{"formula": "Zr2CN", "sg": "No. 129", "xc": "r2SCAN", "net moment [μB/atom]": 0.00}
{"formula": "La5PdSn2", "sg": "Pbam", "xc": "r2SCAN", "net moment [μB/atom]": 0.00}
{"formula": "HgCdZn", "sg": "No. 69", "xc": "r²SCAN+rVV10", "net moment [μB/atom]": 0.00}
{"formula": "C13H14MnNO3", "sg": "No. 5", "xc": "r²SCAN+rVV10", "net moment [μB/atom]": 0.00}